First-principles data

AlGeNi6 in P4/mmm by r2SCAN + spin-orbit coupling => μ₀M_spin 0.17 T
AsCu2Pd3 in Cmmm by r²SCAN => Drude plasma energy ħΩ_p 4.03 eV, r.m.s. Fermi speed 4.38 ×10⁵ m/s, resistivity–mean free path product (ρλ) 14.5 ×10⁻¹⁶ Ω m², lowest plasma frequency ωp 3.57 eV, ħω_p (max) 4.37 eV, ρ0λ along the best axis 12.1 ×10⁻¹⁶ Ω m²